First-principles data

At the DFT-PBEsol level, Cd3PbS3Se [P4/mmm] shows a conventional cell volume (Z = 1) of 175.3 Å³ and a volume per atom of 21.91 Å³.
According to DFT (r2SCAN), Sr3Ni [Pnma] has a unit cell volume of 675.4 Å³, a number of formula units Z of 4 and a volume per atom of 42.21 Å³.
At the DFT (r2SCAN) level, As7 Ga6 N1 Y2 [Amm2, no. 38] shows a unit cell volume (Z = 2) of 703.1 Å³.
At the DFT (r2SCAN) level, Lu1 Ni4 Sn1 [F-43m, no. 216] shows a volume of the conventional unit cell (Z = 4) of 332.4 Å³ and a volume per atom of 13.85 Å³.